PET-OMat-S (machine-learned potential) run on BaSrMo2O6 in P4/mmm finished: conventional cell volume = 137.9 Å³, number of formula units Z = 1, volume per atom = 13.79 Å³
r2SCAN+rVV10 run on VGa2CoTe6 in P3m1, #156 finished: conventional cell volume = 279.3 Å³, number of formula units Z = 1, volume per atom = 27.93 Å³
PET-MAD-S 1.6 (machine-learned potential) run on BAlN2 in P3m1, #156 finished: conventional cell volume = 32.83 Å³, number of formula units Z = 1, volume per atom = 8.208 Å³
rev-vdW-DF2 run on ordered GeSe0.5S0.5 in Pmc21, #26 finished: conventional cell volume = 181.1 Å³, number of atoms in the cell = 8, volume per atom = 22.64 Å³